Computed values

When hafnium copper germanide (Hf3Cu4Ge2) (P-62m, #189) is calculated with r2SCAN, the unit cell volume (Z = 1) is 138.1 Å³.